First-principles data

Compound; Space group; System; Method; Result; expt.
Pd2SeS; Ama2; -; r²SCAN+rVV10; magnetic moment per atom 0.00 μ_B/atom; -
BaLaRh intermetallic; R3̄m; -; r²SCAN+rVV10; computed band gap Eg 0.00 eV; -
rock-salt SnTe; Fm-3m; +2% uniaxial strain along [110]; HSE06; "computed direct band gap 0.306 eV; E(ε) − E(0) 6.174 meV/atom; uniaxial stress (tension positive) 2.357 GPa"; unstrained SnTe (Fm-3m): band gap 0.18 eV
SrY₂Te₄ (strontium yttrium telluride); Cmcm; -; r²SCAN+rVV10; "B/G ratio 2.08; longitudinal wave speed cL 3.71 km s⁻¹; shear sound velocity 2.01 km s⁻¹; average sound speed v_avg 2.24 km s⁻¹; Debye temperature 206 K; lower limit of lattice thermal conductivity 0.41 W/(m K)"; -
LiSr₂Nb₅O₁₀ (lithium strontium niobium oxide); Cmc2₁; -; r2SCAN; "density 5.80 g/cm3; ΔE vs. competing phases 61 meV/atom; atomisation energy per atom 6.42 eV per atom"; -
ScZrSnC (scandium zirconium tin carbide); P3̄m1; -; r2SCAN; "optical absorption per unit volume of a small spherical particle in water between 400 and 700 nm 15 μm²/μm³; optical absorption per unit volume of a small spherical particle in water between 700 and 1350 nm 5.0 μm²/μm³"; -
body-centered cubic barium; -; -; BEEF-vdW; "polycrystalline shear modulus G 5.71 GPa; polycrystalline elastic modulus E 14.1 GPa; Poisson's ratio (polycrystalline average) 0.233; C11 11.9 GPa; C12 7.2 GPa; C13 7.2 GPa"; shear modulus 4.84 GPa, Young's modulus 12.4 GPa (BCC, 298 K), Poisson's ratio 0.28 (A2, 298 K), C11 12.6 GPa (single crystal), C12 8 GPa (single crystal)
Ir₂CuB₂ (iridium copper boride); I4/mmm; -; r2SCAN; "L* 77; a* coordinate in CIELAB color space -2; b* (CIELAB color) -1; chroma C* 2"; -